DFT results

Rh2Ti (Pnma) by DFT-r2SCAN -> r2SCAN resistivity of a square wire of width 8 nm at 300 K, including any spin-orbit correction 91.5 uOhm cm, electron transport relaxation time τtr at 300 K (Drude model, r2SCAN, incl. any SOC correction) 14.9 fs, phonon-limited resistivity at 77 K from the Ziman formula (r2SCAN, including any spin-orbit correction) 10.85 uOhm cm, plasma frequency ωp (r²SCAN, with any spin-orbit correction) 2.18 eV, temperature coefficient of the phonon-limited resistivity at 300 K (r2SCAN, with any spin-orbit correction) 0.362 % per K, ρ_max/ρ_min over crystal directions 1.33